[r²SCAN] zirconium manganese iridium silicide Zr2MnIr3Si4 in P-4m2: sizes of spin moments (with spin-orbit coupling, Mn) = 3.12 μB
[LAK] PdPt3Sn8 in Pm-3m: reflectance at 589 nm = 59.45 %, extinction coefficient at 589 nm = 3.801, extinction coefficient at 193 nm = 2.465
[evGW@r2SCAN] lithium sodium tantalum sulfide Li2NaTaS4 in P-42m, biaxial ε_∥ = +1.5%, (001) plane: calculated smallest direct gap = 6.700 eV
[r²SCAN] calcium iron arsenide CaFe6As4 in P-6m2: field gradient Vzz (Ca) = -1.75 ×10²¹ V/m², field gradient's asymmetry (Ca) = 0.07, quadrupole coupling size (Ca) = 1.73 MHz, highest NQR line (Ca) = 0.370 MHz
[r²SCAN] lithium cadmium fluoride LiCdF3 in P6_322: field gradient Vzz (F) = 5.32 ×10²¹ V/m², field gradient's asymmetry (F) = 1
[r2SCAN shifted to the HSE06 gap] RbSe2IO8 in C2/m: onset of direct absorption at 1 per μm = 3.78 eV, calculated onset above band gap = 0.20 eV, onset of direct absorption at 10 per μm = 4.39 eV, direct absorption at 589 nm = 0.00 per μm, efficiency of an ideal solar cell 0.5 μm thick by direct absorption = 0.3 %
[r²SCAN] wurtzite ZnO in P63mc, Sn on Zn's site next to Sn on Zn's site (remark: at or just beyond a band edge in HSE06): transition level above valence band (+2/0) = 1.66 eV
[r²SCAN] scandium nitride Sc4N3 in C2/m: net moment = 0.00 μB/atom